| formula | symmetry | functional | energy of formation [eV per atom] |
|---|---|---|---|
| NaSrSnNbO6 | No. 216 | r²SCAN | -2.6 |